Ba6 Cu11 F34 (space group P-1) | r2SCAN+U | NN Cu–F separation: 1.86 Å | NN Ba–F separation: 2.64 Å